Formula; Symmetry; System; Theory; Remark; Result
hafnium carbodiimide (Hf(CN2)2); Pbcn; -; r2SCAN; -; energy of formation -0.6 eV/atom
MoMg3O6; R3; -; r2SCAN; -; volume 10 Å³/atom
Cu2BaP2Se6; P-1; -; r2SCAN+rVV10; -; "field gradient Vzz (Ba) 8.95 ×10²¹ V/m²; field gradient's asymmetry (Ba) 0.49; quadrupole coupling size (Ba) 51.1 MHz; highest NQR line (Ba) 26.6 MHz; field gradient Vzz (Cu) -4.69 ×10²¹ V/m²; field gradient's asymmetry (Cu) 0.62"
Cs3SeO4F; I4/mcm; -; r2SCAN; -; "field gradient Vzz (F) 0.48 ×10²¹ V/m²; field gradient's asymmetry (F) 0.00"
PdCoRhV; Pmmm; -; r2SCAN; doubtful; net moment 0.2 μB/atom
Zr3Ga2; P4/mbm; (100) surface, ending in Zr over Ga; r2SCAN; -; work function 3.4 eV
CaMgNi4; F-43m; -; PBEsol; -; density of states within about 0.2 eV of the Fermi level 1.078 states/eV per atom
a-Co44Fe33B23; -; -; r2SCAN; "a learned potential made the glass; this method failed its lab check"; vibrational thermal conductivity at 300 K 0.92 W/(m K)
ZnAl0.75V1.25O4; I4_1/a; chemically disordered alloy; r2SCAN+U; -; mean sizes of spin moments in atomic spheres (V) 1.50 μB
GaNiMn6N2; Fm-3m; -; r2SCAN; -; calculated band gap 0.0 eV
Nb2Ca4O9; P2_1/c; (001) facet, outermost layer half a layer of Ca, subsurface O, from the bulk band edges; r2SCAN; -; surface electron affinity 0.4 eV
SnTa3B2; P6_3/mmc; -; r2SCAN; -; "field gradient Vzz (Sn) -24.0 ×10²¹ V/m²; field gradient's asymmetry (Sn) 0.00; field gradient Vzz (B) 0.13 ×10²¹ V/m²; field gradient's asymmetry (B) 0.00; quadrupole coupling size (B) 0.132 MHz; highest NQR line (B) 0.066 MHz"
Sc2SnS4; Cmcm; -; r2SCAN, harmonic; -; "lowest optical phonon at Γ (negative if imaginary) by r2SCAN -68 cm⁻¹; highest phonon at Γ without the LO shift by r2SCAN 357 cm⁻¹; lowest phonon among the waves that double the cell (negative if imaginary) by r2SCAN -65 cm⁻¹; most imaginary phonon (negative, or 0 if there is none) by r2SCAN -68 cm⁻¹; top of the phonon spectrum by r2SCAN 366 cm⁻¹"
InGaZnO4; P2/m; Sn on Ga's site next to a vacancy of O, an ordered alloy; PBE0; -; transition level above valence band (+3/+1) 1.49 eV
amorphous Zr50Nb35Ti15 oxide; -; -; r2SCAN+rVV10; "a learned potential made the glass; this method failed its lab check; its conductivities tend to be low"; "Allen-Feldman thermal conductivity at 300 K 0.983 W/(m K); thermal diffusivity at 300 K 0.398 mm²/s"
V3MgO4F4; Pm; -; r2SCAN+U; -; "Curie temperature 114 K; mean field temperature 257 K; Curie Weiss temperature 166 K; magnon bandwidth 190 meV"
Yb2ZnS2O14Te2; P-1; -; r2SCAN; -; "electrons per atom (filled shells, Te 5s) 1.3; band centre from the valence band top (filled shells, Te 5s) -7.92 eV; electrons per atom (filled shells, Te 5p) 1.9; band centre from the valence band top (filled shells, Te 5p) -3.84 eV; electrons per atom (filled shells, S 3p) 1.2; band centre from the valence band top (filled shells, S 3p) -6.35 eV"
ZnAuPtMn; P4mm; -; r2SCAN; -; "states at the Fermi level per eV per atom of its element (Mn 3d) 0.23; states at the Fermi level per eV per atom of its element (Pt 5d) 0.15; states at the Fermi level per eV per atom of its element (Au 5d) 0.092; states at the Fermi level per eV per atom of its element (Zn 3d) 0.005"
Li2KRbO2; P4/nmm; gap: HSE06; the Bethe-Salpeter equation (on r2SCAN's bands); -; "binding energy of the lowest singlet exciton by the Bethe-Salpeter equation 0.678 eV; height of the first bright exciton above the lowest singlet 12 meV; separation of the lowest singlet from the first that isn't dark 12 meV; total oscillator strength of the first bright exciton 0.59 per nm³; best-polarised oscillator strength of the first bright exciton 0.9 per nm³; height of the lowest singlet exciton above the lowest triplet 48.4 meV"
Ca3WO6; C2/m; -; r2SCAN; -; "bulk over shear modulus 2.25; longitudinal sound speed 6.38 km/s; transverse sound speed 3.37 km/s; mean sound speed 3.77 km/s; Debye temperature 476 K; minimum lattice thermal conductivity 1.3 W/(m K)"
ZnAu2Mg; Fm-3m; -; r2SCAN; -; "shear modulus 26.0 GPa; Young's modulus 72.3 GPa; Poisson ratio 0.39; density 12.2 g/cm³; hydrostatic bulk modulus 112 GPa; universal anisotropy index 6.3"
Zn2HgCdS4; I-4; point defect Va_{Cd}^{0}, 32-atom cell; r2SCAN; doubtful: the moment doesn't fit the electron count, so bands are partly filled on this k-mesh; "net spin moment of the cell 1.194 μB; largest spin moment on one atom 0.168 μB"
non-crystalline Se44Ge35Sb21; -; -; r2SCAN+rVV10; a learned potential made the glass; density 5.01 g/cm³
beta-trisilicon tetranitride; -; point defect Pt_{Si}, in the growth that favours it most; r2SCAN with HSE06 band edges; -; formation energy with Fermi level in mid gap 7.14 eV
rhombohedral BaTiF6(01-12)/tetragonal AgTaF6(110) interface; -; -; r2SCAN+rVV10; -; "work of separation 0.717 J/m²; shortest distance across 2.31 Å; interface dipole -0.366 eV"
zinc tungsten oxide (ZnWO4); C2/c; point defect Va_{W}^{0}, W-rich; r2SCAN+rVV10; -; change of net moment 0.0 μB
Ca2Mg(PO4)2·2H2O; P-1; valence-band holes; r2SCAN + SOC; -; "Seebeck coefficient at 900 K (doping 1e+18 per cm³) 812 μV/K; Seebeck coefficient at 900 K (doping 1e+19 per cm³) 614 μV/K; Seebeck coefficient at 900 K (doping 1e+20 per cm³) 416 μV/K; Seebeck coefficient at 900 K (doping 1e+21 per cm³) 224 μV/K"
Li2IrSi3; P63/mmc; -; r2SCAN; -; "density 5.70 g/cm³; energy above competing phases -27 meV/atom; cohesive energy 4.56 eV/atom; states at Fermi level 0.24 per eV per atom"
YPaO4; I41/amd; -; r2SCAN; -; volume 13 Å³/atom
fergusonite lanthanum orthoniobate; C2/c; point defect W_{Nb}; r2SCAN with HSE06 band edges; -; "unpaired electrons (charge +1) 0.00; unpaired electrons (charge 0) 1"
Li4CrPu3S8; R-3m; -; r2SCAN; -; "sizes of spin moments (with spin-orbit coupling, Cr) 3.13 μB; sizes of spin moments (with spin-orbit coupling, Pu) 4.47 μB; net spin moment (with spin-orbit coupling) 17.55 μB per formula unit"
carbon substituting for nitrogen at the Pt(001)/GaN(0001) interface; -; 1.42×10¹⁴ per cm²; HSE06; "the reference site may not be converged; an idealized interface; the same calculation in r2SCAN failed its lab check on Si and Ge"; segregation energy (from the interior of GaN) -1.00 eV